At the DFT (PBEsol) level, monoclinic Si5S6 (C2/m) shows a ρ of 2.969 g/cm³, a mean distance to the closest neighbouring atom of 2.410 angstrom, an a of 6.092 angstrom, a cell parameter along the b axis of 10.55 angstrom, a lattice parameter c of 6.127 angstrom and an angle between the a and c axes of the conventional cell of 109.2 °. According to DFT (r2SCAN), orthorhombic MgV2O6 (Amm2) (remark: signs depend on the cell's orientation) has a NLO coefficient d31 of -1.58 pm/V, a NLO coefficient d33 of -0.96 pm/V and a NLO coefficient d32 of -0.24 pm/V. According to r2SCAN+rVV10 shifted to the HSE06 gap, triclinic C15H11FN2O3S (P-1) has a refractive index (589 nm, 38° from c) of 1.60, an index of refraction at 589 nm along a principal axis tilted 52° from b of 1.89 and a n (λ = 589 nm, E at 40° to a) of 2.18. At the DFT (r2SCAN) level, Y3Pt (Cmcm) shows an orbital-resolved DOS at E_F for Y 4d (eV⁻¹ per Y atom) of 1.05 and an orbital-resolved DOS at E_F for Pt 5d (eV⁻¹ per Pt atom) of 0.14.